potassium palladium selenide K₂PdSe₁₀ (Pbam, no. 55) / DFT (LDA) / unit cell volume 1370 Å³ / number of atoms in the cell 52
intermetallic Fe₆IrPtAl₈ (I4/mmm, no. 139) / DFT-PBEsol / unit cell volume 386.0 Å³ / number of atoms in the cell 32
dimolybdenum nitride (Pmmn, no. 59) / DFT-HSE06 / unit cell volume 70.21 Å³ / number of atoms in the cell 6 / volume per atom 11.70 Å³
AcAl3C3 (Pm-3n) / DFT-r2SCAN / unit cell volume 191.7 Å³ / number of atoms in the cell 14
aluminum niobium gallium antimonide AlNb₂GaSb₂ (P-4m2, no. 115) / DFT (LDA) / unit cell volume 111.8 Å³ / number of atoms in the cell 6 / volume per atom 18.63 Å³
manganese bismuthide (P6₃/mmc, no. 194) / PET-OMat-S (machine-learned potential) / unit cell volume 92.63 Å³ / number of formula units Z 2 / volume per atom 23.16 Å³
beryllium nickel oxide BeNiO₂ (P3m1, no. 156) / DFT-PBE / unit cell volume (4 atoms) 34.95 Å³
Cu2Al2S3Te (C2) / DFT (LDA) / unit cell volume 311.4 Å³ / number of formula units Z 2 / volume per atom 19.46 Å³
intermetallic CuAgSn (R-3m, no. 166) / PET-OMat-S (machine-learned potential) / unit cell volume (hexagonal axes) 356.7 Å³ / number of atoms in the cell 18
Ta3Cr8Al (P3m1) / DFT-PBE / unit cell volume (12 atoms) 163.3 Å³ / volume per atom 13.61 Å³
Sr₂MgZn₂Sn₂P₄O₁₆ (P1, no. 1) / DFT-r2SCAN / unit cell volume (Z = 1) 391.5 Å³ / volume per atom 14.50 Å³
strontium lithium arsenide SrLiAs (P-6m2, no. 187) / optB88-vdW / unit cell volume (3 atoms) 73.25 Å³
intermetallic AgCu₅ (P4/mmm, no. 123) / EAM (force field) / unit cell volume (Z = 1) 76.65 Å³
intermetallic Fe₅Co₄Ni (P4/m, no. 83) / DFT-PBEsol / unit cell volume 109.9 Å³ / number of atoms in the cell 10
intermetallic Au₃Ag (Pmm2, no. 25) / EAM (force field) / unit cell volume (Z = 1) 67.56 Å³
SnIn₂AcBa₄O₁₀ (P4/mmm, no. 123) / DFT-PBEsol / unit cell volume 303.1 Å³ / number of formula units Z 1
ordered SI₀.₅Cl₀.₅ (P-1, no. 2) / r²SCAN+rVV10 / unit cell volume (8 atoms) 248.4 Å³
potassium silver trifluoride (Fd-3m, no. 227) / DFT-r2SCAN / unit cell volume 1406 Å³ / number of atoms in the cell 80
Pb2SSe (R-3m) / DFT-PBEsol / unit cell volume (hexagonal axes, 12 atoms) 324.2 Å³
silver chromium diselenide (R3m, no. 160) / DFT-r2SCAN / unit cell volume (hexagonal axes, Z = 3) 254.3 Å³
LiSr₂S₂O₉H (P3₁, no. 144) / DFT-PBEsol / unit cell volume 570.1 Å³ / number of formula units Z 3
intermetallic LaYSn₆ (P4/mmm, no. 123) / DFT-r2SCAN / unit cell volume 214.2 Å³ / number of atoms in the cell 8
titanium vanadium silicide Ti₃V₂Si₃ (P6₃/mcm, no. 193) / DFT-PBE / unit cell volume (Z = 2) 231.4 Å³ / volume per atom 14.46 Å³
intermetallic Mo₂Cu (Fm-3m, no. 225) / DFT-PBE / unit cell volume (12 atoms) 195.9 Å³
LaAg2Zn (R-3m) / MACE-MPA-0 (machine-learned potential) / unit cell volume (hexagonal axes) 276.6 Å³ / number of atoms in the cell 12 / volume per atom 23.05 Å³
LuLiC₂O₆ (R-3, no. 148) / OFR2 / unit cell volume (hexagonal axes) 307.8 Å³ / number of formula units Z 3
intermetallic HfIr (P4/mmm, no. 123) / DFT-r2SCAN / unit cell volume (2 atoms) 34.52 Å³ / volume per atom 17.26 Å³
intermetallic VMoCo₂Ni₂ (C2, no. 5) / revPBE / unit cell volume 144.5 Å³ / number of atoms in the cell 12
CdZn3S3Se (Cm) / DFT-r2SCAN / unit cell volume 347.9 Å³ / number of formula units Z 2
Mn2Pt2PdNi (P4mm) / SCAN+rVV10 (remark: doubtful) / unit cell volume 83.87 Å³ / number of atoms in the cell 6
intermetallic TiW₂Re₄ (I4mm, no. 107) / DFT-PBEsol / unit cell volume (Z = 2) 210.0 Å³
copper aluminium ditelluride (R-3m, no. 166) / PET-MAD-S 1.6 (machine-learned potential) / unit cell volume (hexagonal axes) 272.0 Å³ / number of formula units Z 3